Simulation summary

| formula | space group | theory | remark | surface G0W0 ionization potential [eV] | surface electron affinity χ at the G_0W_0 level [eV] |
|---|---|---|---|---|---|
| (001) PbGeS2 surface | P2_1/m | band alignment in G0W0 (on r2SCAN's bands) | about 1.3 eV more on a face of like energy | 4.72 | 3.05 |